Computed values

formula	space group	method	result
K2O6BrCl	R3m	DFT-PBEsol	unit-cell volume (hexagonal axes) 503.0 Å³; number of atoms in the cell 30; volume per atom 16.77 Å³
CoFe<sub>2</sub>Ni	Cmmm, no. 65	EAM (force field)	unit-cell volume 90.93 Å³; number of formula units Z 2
Hf<sub>4</sub>S<sub>5</sub>Se<sub>2</sub>Te	Cm, no. 8	PET-OMat-S (machine-learned potential)	unit-cell volume 603.6 Å³; number of formula units Z 2
W<sub>2</sub>O<sub>2</sub>Cl<sub>3</sub>F<sub>3</sub>	Pm, no. 6	rVV10	unit-cell volume (Z = 1) 201.6 Å³; volume per atom 20.16 Å³
Hg<sub>3</sub>GeO<sub>4</sub>	P1, no. 1	rev-vdW-DF2	unit-cell volume 143.1 Å³; number of atoms in the cell 8
GeF4	C2/c	DFT (LDA)	unit-cell volume 249.0 Å³; number of formula units Z 4; volume per atom 12.45 Å³
PtPdSi	P4/nmm, no. 129	DFT-r2SCAN	unit-cell volume 90.54 Å³; number of atoms in the cell 6; volume per atom 15.09 Å³
BiSbTe<sub>2</sub>Se	R3m, no. 160	DFT-r2SCAN	unit-cell volume (hexagonal axes) 501.0 Å³; number of formula units Z 3; volume per atom 33.40 Å³
InGe2	C2/m	DFT-PBEsol	unit-cell volume (6 atoms) 124.3 Å³
Nb4W2RhCu	R-3m	DFT-r2SCAN	unit-cell volume (hexagonal axes, 24 atoms) 390.5 Å³; volume per atom 16.27 Å³
W<sub>2</sub>Ni<sub>3</sub>Co<sub>3</sub>	Amm2, no. 38	DFT (LDA)	unit-cell volume (Z = 2) 176.7 Å³
WMo<sub>2</sub>O<sub>8</sub>	P-3m1, no. 164	rev-vdW-DF2	unit-cell volume 171.3 Å³; number of atoms in the cell 11; volume per atom 15.57 Å³
In<sub>4</sub>GaP<sub>4</sub>As	I-4m2, no. 119	DFT-r2SCAN	unit-cell volume 502.2 Å³; number of formula units Z 2; volume per atom 25.11 Å³
TaCu	P4/mmm	PET-OMat-S (machine-learned potential)	unit-cell volume (2 atoms) 30.15 Å³
L12 PtAu<sub>3</sub>	-	PET-MAD-S 1.6 (machine-learned potential)	unit-cell volume (Z = 1) 68.58 Å³; volume per atom 17.15 Å³
Sr<sub>2</sub>HfZrO<sub>6</sub>	I4/m, no. 87	DFT-PBEsol	unit-cell volume 271.8 Å³; number of formula units Z 2